First-principles data

| Formula | Symmetry | Theory | Remark | Result |
|---|---|---|---|---|
| Lu2S3 | Pnma | HSE06+D3(BJ) | - | unit cell volume 390.8 Å³; number of atoms in the cell 20 |
| Li2LaBiSe4 | P2/m | PBEsol | - | volume of the conventional unit cell 193.1 Å³; number of atoms in the cell 8 |
| In4PAsSb2 | Fmm2 | PET-OMAD-S (machine-learned potential) | - | cell volume 976.2 Å³; number of atoms in the cell 32 |
| KAg2PSe4 | I-42m | r2SCAN+rVV10 | - | volume of the conventional unit cell (Z = 2) 405.1 Å³ |
| CsCl-type LiPd | - | r²SCAN | - | unit-cell volume 26.19 Å³; number of atoms in the cell 2 |
| RuNi2Si6 | P-3m1 | SevenNet-0 (machine-learned potential) | - | unit cell volume 125.6 Å³; number of formula units Z 1 |
| Mg2HfSnO6 | P4/mmm | MACE-MPA-0 (machine-learned potential) | - | cell volume V 131.9 Å³; number of atoms in the cell 10; volume per atom 13.19 Å³ |
| SrGaSiH | P3m1 | PBE | - | cell volume V (4 atoms) 76.08 Å³ |
| Cd2Zn3S3Te2 | R3m | r²SCAN | - | unit cell volume (hexagonal axes) 760.1 Å³; number of formula units Z 3 |
| Ga2BiSbO8 | Immm | r²SCAN | - | cell volume V (Z = 2) 269.6 Å³ |
| Li2Te | P4/nmm | HSEsol | - | volume of the conventional unit cell 124.6 Å³; number of atoms in the cell 6 |
| SrCuO2 | Cmcm | PBEsol | doubtful | volume of the unit cell (16 atoms) 209.9 Å³; volume per atom 13.12 Å³ |
| ZrGe2Si3N8 | C2 | PET-OMAD-S (machine-learned potential) | - | volume of the unit cell 307.3 Å³; number of formula units Z 2 |
| Sr10MnRu4O20 | I4/mmm | r2SCAN+U | - | unit cell volume 949.9 Å³; number of formula units Z 2 |
| BaCuFeO3 | P4/nmm | r2SCAN+U | - | unit cell volume 170.0 Å³; number of formula units Z 2; volume per atom 14.17 Å³ |
| Nb6AsP5 | Cm | PET-MAD-S 1.6 (machine-learned potential) | - | unit cell volume 389.7 Å³; number of atoms in the cell 24 |